Calculated properties

formula, symmetry, functional, cell volume [Å³], number of formula units Z
Fe3Co10Ni, "P3m1, #156", DFT-PBEsol, 147.1, 1
MgZnO2, "Pmc21, #26", rigid-ion Morse (force field), 94.79, 2